crystal; theory; shortest interatomic distance across the interface [Å]
Cmce CoGe2(110) on Fm-3m PbS(110); r²SCAN+rVV10; 2.16